Calculated properties

With r2SCAN+rVV10, we obtain for BaCaNiGa (space group R3m) a calculated VBM–CBM gap of 0.0 eV.
Calculations on ordered W$_{0.5}$Mo$_{0.5}$B (space group I4$_{1}$md) with r²SCAN yield a shear modulus of 219 GPa, a modulus of elasticity of 543 GPa, a lateral contraction ratio ν of 0.24, a ρ of 12.1 g/cm3, a bulk modulus of elasticity of 344 GPa and a universal anisotropy index A^U of 0.10.
Calculations on LuPbH (space group P-6m2) with HSE yield a bandgap calculated with spin–orbit coupling (SOC) of 0.00 eV.
With r2SCAN+rVV10, we obtain for C13H15NO5 (space group P-1) a main component V$_{zz}$ of the EFG tensor at N of 2.91 ×10²¹ V/m², an EFG asymmetry parameter η at the N site of 0.94, a N NQCC (absolute value) of 1.44 MHz and a frequency of the uppermost N NQR line of 1.42 MHz.